Simulation summary

Ba3Cr5O15Sr2 in No. 65 by PBE+U → unit cell volume 611.5 Å³, number of formula units Z 2
B32 LiZn by DFT (LDA) → unit cell volume 208.0 Å³, number of atoms in the cell 16, volume per atom 13.00 Å³